Q: What does DFT-PBE give for Ca8Rh2Co3 (space group Pm-3m)?
A: The cell volume (13 atoms) is 323.4 Å³.